Calculated properties

1. barium cadmium arsenide (Ba<sub>2</sub>Cd<sub>2</sub>As<sub>3</sub>) [C2/m], holes: r2SCAN+SOC (remark: The undoped crystal's own electrons and holes change the coefficient by 10 μV/K or more up to 10¹⁹ per cm³ at 600 K and up to 10¹⁹ at 900 K, and the second set's often at heavier doping and lower temperature too. Those values, of which some even have their sign reversed, hang on the gap, and on giving electrons and holes the same relaxation time. r2SCAN usually makes a gap too narrow. HSE06 gives these bands a gap of 0.65 eV) (S²σ/τ)_max at T = 300 K 7.0 ×10¹⁰ W/(m K² s), (S²σ/τ)_max at T = 600 K 12 ×10¹⁰ W/(m K² s), (S²σ/τ)_max at T = 900 K 15 ×10¹⁰ W/(m K² s)
2. BaSrMgAsP [Cmc2<sub>1</sub>], conduction electrons: r2SCAN+SOC (S²σ/τ)_max at T = 300 K 3.7 ×10¹⁰ W/(m K² s), (S²σ/τ)_max at T = 600 K 13 ×10¹⁰ W/(m K² s), (S²σ/τ)_max at T = 900 K 26 ×10¹⁰ W/(m K² s)